Computed values

Calculations on HfCo₆P₄ (space group P6̄m2) with DFT (r2SCAN) yield a Curie temperature of 155 K, a mean-field critical temperature of 282 K, a θCW of 282 K and a magnon energy bandwidth of 421 meV. Calculations on ZnVSiO₅ (space group P1̄) with r2SCAN+U yield a Curie temperature of 22 K, a mean-field critical temperature of 57 K, a θCW of 57 K, a magnon energy bandwidth of 58 meV, a magnon stiffness constant D of 30 meV Å² and an exchange stiffness constant of 0.14 pJ/m. Calculations on Cr₂(PO₄)(P₂O₇) (space group C2/c) with r2SCAN+U yield a Curie temperature of 124 K, a mean-field critical temperature of 371 K, a θCW of 371 K, a magnon energy bandwidth of 159 meV, a magnon stiffness constant D of 101 meV Å² and an exchange stiffness constant of 1.1 pJ/m. Calculations on Ba₃ScTi₂O₉ (space group P3̄m1) with DFT (r2SCAN) yield a Curie temperature of 116 K, a mean-field critical temperature of 170 K, a θCW of 170 K and a magnon energy bandwidth of 440 meV. With r2SCAN+U, we obtain for K₃FeO₄ (space group Pnma) a Curie temperature of 5.4 K, a mean-field critical temperature of 9.0 K, a θCW of 9.0 K, a magnon energy bandwidth of 4.0 meV, a magnon stiffness constant D of 4.3 meV Å² and an exchange stiffness constant of 0.04 pJ/m. Calculations on LiNiFeF₆ (space group P4₂nm) with r2SCAN+U yield a Curie temperature of 77 K, a mean-field critical temperature of 133 K, a θCW of -92 K, a magnon energy bandwidth of 34 meV, a magnon stiffness constant D of 59 meV Å² and an exchange stiffness constant of 0.73 pJ/m. Calculations on Hf₃CoN (space group Cmcm) with DFT (r2SCAN) yield a Curie temperature of 257 K, a mean-field critical temperature of 359 K, a θCW of 359 K and a magnon energy bandwidth of 376 meV. With r2SCAN+U, we obtain for Mo2(PO4)3 (space group P1) a Curie temperature of 55 K, a mean-field critical temperature of 74 K, a θCW of 62 K, a magnon energy bandwidth of 52 meV, a magnon stiffness constant D of 115 meV Å² and an exchange stiffness constant of 0.58 pJ/m.